Computed values

| formula | space group | theory | minimum optical phonon frequency ω_min at the Γ point (imaginary modes negative) [cm⁻¹] | average κL at room temperature [W/(m K)] | κL (⊥ c, 300 K) [W/(m K)] | κL,c(300 K) [W/(m K)] | Tr(κL)/3 at room temperature with zero isotopic mass variance [W/(m K)] | experimental value |
|---|---|---|---|---|---|---|---|---|
| hexagonal La2O2S | P-3m1 | PBEsol | 105.8 | 11.34 | 12.47 | 9.084 | 11.36 | thermal conductivity 0.05 W/(cm K) (hexagonal, single crystal) |